First-principles data

| formula | space group | theory | wavenumber of the highest-lying longitudinal polar phonon [cm⁻¹] |
|---|---|---|---|
| AsSeS | P21 | r2SCAN and r2SCAN+rVV10 | 370 |